DFT results

PtVTe3S [#156] by rVV10 → cell volume 150.4 Å³, number of atoms in the cell 6
GeSn3 [#59] by GFN1-xTB (tight binding) → cell volume 248.4 Å³, number of formula units Z 2